DFT results

Crystal & Symmetry & Functional & Remark & net spin moment [Bohr magnetons per atom] \\
\hline
C14 Laves phase DyMg$_2$ & - & GGA-PBE & 4f moments left out & 0.0 \\
KRh$_3$O$_6$ & P-31m & r²SCAN & the magnetic order is undecided & 0.1 \\